Calculated properties

Au2GeTe4Zn (No. 82) was studied in PBEsol, where its unit-cell volume equals 468.5 Å³, its number of atoms in the cell equals 16 and its volume per atom equals 29.28 Å³.
Within LDA, GeSc2Se2Te2 (No. 160) is found to have a cell volume (hexagonal axes, 21 atoms) of 553.5 Å³.
C3Pb (No. 115) was studied in PBEsol, where its cell volume (4 atoms) equals 47.22 Å³ and its volume per atom equals 11.81 Å³.
Within r2SCAN, CoPt2Zr5 (No. 55) is found to have a unit cell volume (Z = 2) of 316.5 Å³ and a volume per atom of 19.78 Å³.